Calculated properties

Task: estimate the r2SCAN+U result for tetragonal Ba3FeSbO7 in I4mm, #107.
Answer: density 6.43 g/cm³ and energy above competing phases 2 meV/atom

Task: estimate the r2SCAN result for zinc-blende indium(III) arsenide.
Answer: density 5.53 g/cm³, energy above competing phases -309 meV/atom and cohesive energy 3.02 eV/atom
Experiment gives it a density of 5.66 g/cm³ (sphalerite) and a cohesive energy of 600 kJ/mol (zincblende, 298 K, atomization enthalpy from thermochemical data).

Task: estimate the r2SCAN result for trigonal KThPt2Sb2 in P-3m1, #164.
Answer: density 8.96 g/cm³, energy above competing phases -16 meV/atom, cohesive energy 4.86 eV/atom and states at Fermi level 0.29 per eV per atom

Q: What does r2SCAN give for IrSb in P63/mmc?
A: The density is 13.34 g/cm³, the energy above competing phases is 96 meV/atom, the cohesive energy is 5.06 eV/atom and the states at Fermi level is 0.45 per eV per atom.

Q: What does r2SCAN+D4 give for ZrPO3N in Cc?
A: The density is 4.70 g/cm³.

Q: What does r2SCAN give for trigonal CaAl2Ge2 in P-3m1, #164?
A: The density is 3.69 g/cm³, the energy above competing phases is -118 meV/atom, the cohesive energy is 3.89 eV/atom and the states at Fermi level is 0.05 per eV per atom.

Q: What does PBE give for ZrTiCu2 in P3m1?
A: The density is 6.98 g/cm³, the energy above competing phases is 58 meV/atom, the cohesive energy is 4.74 eV/atom and the states at Fermi level is 0.94 per eV per atom.

Q: What does r2SCAN+rVV10 give for tetragonal BiCdO2Cl in I4mm, #107?
A: The density is 7.31 g/cm³, the energy above competing phases is 70 meV/atom and the cohesive energy is 3.51 eV/atom.

Task: estimate the r2SCAN+rVV10 result for ThPd2Al3 in P6/mmm.
Answer: density 8.09 g/cm³, energy above competing phases -99 meV/atom, cohesive energy 5.31 eV/atom and states at Fermi level 0.32 per eV per atom

Task: estimate the r2SCAN result for Ba5(AsO4)3Cl in P63/m.
Answer: density 5.02 g/cm³, energy above competing phases -13 meV/atom and cohesive energy 5.15 eV/atom

Q: What does r2SCAN give for tetragonal LiAgI2 in P4/mmm, #123?
A: The density is 5.40 g/cm³, the energy above competing phases is 37 meV/atom and the cohesive energy is 2.55 eV/atom.

Q: What does r2SCAN give for trigonal SrAl2Ge2 in P-3m1, #164?
A: The density is 4.12 g/cm³, the energy above competing phases is -121 meV/atom, the cohesive energy is 3.84 eV/atom and the states at Fermi level is 0.05 per eV per atom.

Q: What does r2SCAN+U give for RaBaNi2O6 in P-6m2?
A: The density is 7.03 g/cm³ and the energy above competing phases is 4 meV/atom.

Task: estimate the PBEsol result for tetragonal LaCd2Al2 in I4/mmm, #139.
Answer: density 6.17 g/cm³ and states at Fermi level 0.34 per eV per atom

Q: What does r2SCAN+rVV10 give for rhombohedral KPt2S3 in R-3m, #166?
A: The density is 6.46 g/cm³, the energy above competing phases is -33 meV/atom and the cohesive energy is 4.51 eV/atom.
As measured, KPt2S3 (phase not stated) has a density of 6.44 g/cm³ (288 K).

Task: estimate the r2SCAN+rVV10 result for trigonal Ga2Sb2Te5 in P-3m1, #164.
Answer: density 5.90 g/cm³, energy above competing phases 14 meV/atom and cohesive energy 2.93 eV/atom

Q: What does r2SCAN give for YRuSi in P4/nmm?
A: The density is 6.30 g/cm³, the energy above competing phases is -29 meV/atom, the cohesive energy is 5.91 eV/atom and the states at Fermi level is 0.58 per eV per atom.

Task: estimate the r2SCAN result for Cs2KOsO6 in Imm2.
Answer: density 5.28 g/cm³, energy above competing phases 15 meV/atom and cohesive energy 4.17 eV/atom

Q: What does r2SCAN give for MoNiSi in Cmcm?
A: The density is 8.33 g/cm³, the energy above competing phases is -59 meV/atom, the cohesive energy is 5.50 eV/atom and the states at Fermi level is 0.49 per eV per atom.

Task: estimate the r2SCAN result for monoclinic K3Fe4Au3O6 in C2, #5.
Answer: density 6.21 g/cm³

Q: What does r2SCAN give for YNiAlSi in Cmc21?
A: The density is 5.00 g/cm³, the energy above competing phases is 76 meV/atom, the cohesive energy is 4.98 eV/atom and the states at Fermi level is 0.30 per eV per atom.

Task: estimate the PBEsol result for rhombohedral InGaN2 in R-3m, #166.
Answer: density 8.031 g/cm³, mean distance to the nearest neighbour 2.189 Å, lattice constant a 3.138 Å, lattice constant c 15.46 Å and mean distance from the In site to its 6 nearest neighbours 2.298 Å

Q: What does r2SCAN give for Ruddlesden–Popper Sr3V2O7?
A: The density is 5.33 g/cm³, the energy above competing phases is -1 meV/atom, the cohesive energy is 5.93 eV/atom and the states at Fermi level is 0.22 per eV per atom.

Task: estimate the PBE result for orthorhombic strontium hydroxide (Sr(OH)2) in Pnma, #62.
Answer: density 3.33 g/cm³, energy above competing phases -41 meV/atom and cohesive energy 4.32 eV/atom